Computed values

Task: estimate the Boltzmann equation in PET-MAD, on a structure that the potential relaxed and DFT didn't result for CsCuTeI6 (space group P1) (temperature: 300).
Answer: mean width of the phonons, as a share of their frequency, at 300 K by the Boltzmann equation in a learned potential 12.54 %